Computed values

## GaO₅SrTa in C2/c, Si on the Ga site (Si_Ga)
DD-RSH-CAM results
remark: further charges may be stable
charge-state transition level (+/0) referenced to the VBM: 6.12 eV
charge-state transition level (+/0) under the CBM: 0.69 eV

## Ca3Au2Ge4 in C2/m
r2SCAN results
elastic modulus c11: 87.4 GPa
elastic modulus c12: 52.6 GPa
elastic modulus c13: 42.4 GPa
elastic modulus c22: 131 GPa
elastic modulus c23: 56.3 GPa
elastic modulus c33: 99.7 GPa